Computed values

[MACE-MPA-0 (machine-learned potential)] Pt4Al3Ge (R3): cell volume V (hexagonal axes, 24 atoms) = 358.3 Å³
[revTPSS] low quartz (SiO2): cell volume V = 118.9 Å³, number of formula units Z = 3